Simulation summary

Q: What does r2SCAN meta-GGA give for tetragonal YCu₄Au₈ (space group No. 139)?
A: The hull distance is 0.0 meV atom⁻¹, the atomisation energy per atom is 3.90 eV atom⁻¹, the density of states at the Fermi level is 0.29 per eV per atom, the bare linear specific-heat coefficient γb is 9.0 mJ/(mol K²), the calculated density is 14.74 g cm⁻³ and the ΔEf with SOC is -0.284 eV atom⁻¹.

Q: What does r2SCAN meta-GGA give for hexagonal Y₁₀RuAl₃ (space group No. 194)?
A: The hull distance is 0.0 meV atom⁻¹, the atomisation energy per atom is 4.47 eV atom⁻¹, the density of states at the Fermi level is 0.76 per eV per atom, the bare linear specific-heat coefficient γb is 25.1 mJ/(mol K²) and the calculated density is 4.62 g cm⁻³.

Task: estimate the r2SCAN meta-GGA result for monoclinic BaAu₂Si (space group No. 6).
Answer: hull distance 73 meV atom⁻¹, atomisation energy per atom 3.96 eV atom⁻¹, density of states at the Fermi level 0.22 per eV per atom, bare linear specific-heat coefficient γb 2.08 mJ/(mol K²), calculated density 8.35 g cm⁻³ and ΔEf with SOC -0.588 eV atom⁻¹

Q: What does r2SCAN meta-GGA give for hexagonal Ti₆FeSi₂ (space group No. 189)?
A: The hull distance is 51 meV atom⁻¹, the atomisation energy per atom is 5.15 eV atom⁻¹, the density of states at the Fermi level is 0.79 per eV per atom, the bare linear specific-heat coefficient γb is 16.83 mJ/(mol K²) and the calculated density is 4.86 g cm⁻³.

Task: estimate the r2SCAN+rVV10 result for orthorhombic Ba₂SiP₃ (space group No. 64).
Answer: hull distance 92 meV atom⁻¹, atomisation energy per atom 4.26 eV atom⁻¹, density of states at the Fermi level 0.38 per eV per atom, bare linear specific-heat coefficient γb 5.34 mJ/(mol K²) and calculated density 4.00 g cm⁻³

Q: What does r2SCAN meta-GGA give for trigonal LaYAg₂Pb₂ (space group No. 156)?
A: The hull distance is 2 meV atom⁻¹, the atomisation energy per atom is 3.81 eV atom⁻¹, the density of states at the Fermi level is 0.12 per eV per atom, the bare linear specific-heat coefficient γb is 1.62 mJ/(mol K²), the calculated density is 9.05 g cm⁻³ and the ΔEf with SOC is -0.579 eV atom⁻¹.

Q: What does r2SCAN meta-GGA give for orthorhombic BaAgSi (space group No. 71)?
A: The hull distance is 68 meV atom⁻¹, the atomisation energy per atom is 3.57 eV atom⁻¹, the density of states at the Fermi level is 0.56 per eV per atom, the bare linear specific-heat coefficient γb is 3.96 mJ/(mol K²) and the calculated density is 5.38 g cm⁻³.

Task: estimate the r2SCAN meta-GGA result for orthorhombic La₅Rh₂In₂ (space group No. 64).
Answer: hull distance 82 meV atom⁻¹, atomisation energy per atom 4.53 eV atom⁻¹, density of states at the Fermi level 0.71 per eV per atom, bare linear specific-heat coefficient γb 15.12 mJ/(mol K²) and calculated density 7.05 g cm⁻³

Q: What does r2SCAN meta-GGA give for monoclinic hexavanadium tridecaoxide (V6O13) (space group No. 12)?
A: The hull distance is 0.0 meV atom⁻¹, the atomisation energy per atom is 6.01 eV atom⁻¹, the density of states at the Fermi level is 0.23 per eV per atom, the bare linear specific-heat coefficient γb is 10.5 mJ/(mol K²) and the calculated density is 3.95 g cm⁻³.
Experimentally, it has a density of 3.92 g/cm³.

Q: What does r2SCAN meta-GGA give for Sr3In2Al (space group Pnma)?
A: The hull distance is 40 meV atom⁻¹, the atomisation energy per atom is 2.73 eV atom⁻¹, the density of states at the Fermi level is 0.52 per eV per atom, the bare linear specific-heat coefficient γb is 7.38 mJ/(mol K²) and the calculated density is 4.03 g cm⁻³.

Q: What does r2SCAN meta-GGA give for tetragonal HfPdZn (space group No. 123)?
A: The hull distance is 37 meV atom⁻¹, the atomisation energy per atom is 4.53 eV atom⁻¹, the density of states at the Fermi level is 0.29 per eV per atom, the bare linear specific-heat coefficient γb is 2.04 mJ/(mol K²), the calculated density is 11.73 g cm⁻³ and the ΔEf with SOC is -0.547 eV atom⁻¹.

Q: What does r2SCAN meta-GGA give for TiTaNb (space group Fmm2)?
A: The hull distance is 46 meV atom⁻¹, the atomisation energy per atom is 6.32 eV atom⁻¹, the density of states at the Fermi level is 1.38 per eV per atom, the bare linear specific-heat coefficient γb is 9.78 mJ/(mol K²), the calculated density is 10.01 g cm⁻³ and the ΔEf with SOC is 0.040 eV atom⁻¹.

Task: estimate the r2SCAN meta-GGA result for tetragonal CeRu₄Sn₆ (space group No. 121).
Answer: hull distance 0.0 meV atom⁻¹, atomisation energy per atom 4.79 eV atom⁻¹, density of states at the Fermi level 0.46 per eV per atom, bare linear specific-heat coefficient γb 11.8 mJ/(mol K²), calculated density 8.96 g cm⁻³ and ΔEf with SOC -0.355 eV atom⁻¹

Task: estimate the r2SCAN meta-GGA result for rhombohedral Sr₃YPd₈ (space group No. 160).
Answer: hull distance 52 meV atom⁻¹, atomisation energy per atom 4.20 eV atom⁻¹, density of states at the Fermi level 0.56 per eV per atom, bare linear specific-heat coefficient γb 16.0 mJ/(mol K²) and calculated density 8.40 g cm⁻³

Task: estimate the r2SCAN meta-GGA result for monoclinic AgAuZn₂ (space group No. 8).
Answer: hull distance 26 meV atom⁻¹, atomisation energy per atom 2.44 eV atom⁻¹, density of states at the Fermi level 0.23 per eV per atom, bare linear specific-heat coefficient γb 2.16 mJ/(mol K²), calculated density 11.6 g cm⁻³ and ΔEf with SOC -0.138 eV atom⁻¹

Task: estimate the r2SCAN meta-GGA result for orthorhombic Pd₅Zn₂As (space group No. 55).
Answer: hull distance 0.0 meV atom⁻¹, atomisation energy per atom 3.77 eV atom⁻¹, density of states at the Fermi level 0.34 per eV per atom, bare linear specific-heat coefficient γb 6.48 mJ/(mol K²) and calculated density 10.47 g cm⁻³